{"formula": "Ru4Ta5O18", "sg": "P42/mnm", "xc": "r2SCAN meta-GGA", "volume of the conventional unit cell [Å³]": 606.4, "number of formula units Z": 2, "volume per atom [Å³]": 11.23}
{"formula": "CuGaF4", "sg": "R-3m, No. 166", "xc": "SevenNet-0 (machine-learned potential)", "volume of the conventional unit cell (hexagonal axes, 18 atoms) [Å³]": 203.6}
{"formula": "Rb2BrI", "sg": "P4/mmm, No. 123", "xc": "BLYP", "volume of the conventional unit cell [Å³]": 201.8, "number of formula units Z": 1}
{"formula": "argyrodite-type Ag8SiS6", "sg": "Pna21, No. 33", "xc": "HSEsol", "volume of the conventional unit cell (Z = 4) [Å³]": 1151}
{"formula": "Ba3Hf2SbO9", "sg": "P3m1, No. 156", "xc": "r2SCAN meta-GGA", "volume of the conventional unit cell [Å³]": 445.5, "number of atoms in the cell": 30}
{"formula": "LaCuIn", "sg": "P63/mmc, No. 194", "xc": "HSE06 hybrid DFT", "volume of the conventional unit cell (6 atoms) [Å³]": 150.3, "volume per atom [Å³]": 25.05}
{"formula": "Ta3Ru4Ge", "sg": "Im-3m, No. 229", "xc": "DFT (PBEsol)", "volume of the conventional unit cell (Z = 2) [Å³]": 239.8}
{"formula": "fcc Fe", "sg": "Fm-3m", "xc": "DFT-LDA", "remark": "not the ground state; doubtful", "volume of the conventional unit cell (4 atoms) [Å³]": 38.36}